Calculated properties

La4Rh7Ga6(211) surface (space group No. 229) was studied in r²SCAN (remark: perhaps lowered by a distortion), where its surface energy σ equals 1.19 J m⁻². lacunar spinel GaV4Se8(110) surface (space group No. 216) (outermost layer Se, subsurface Se and V) was studied in r²SCAN, where its surface energy σ equals 0.47 J m⁻². Au5Ag(10-10) surface (space group No. 189) (17.2 Å thick film) was studied in SevenNet-0 (machine-learned potential), where its surface energy σ equals 0.85 J m⁻². Hg2ZnSe3(33-1) surface (space group No. 9) was studied in r²SCAN+rVV10, where its surface energy σ equals 0.38 J m⁻².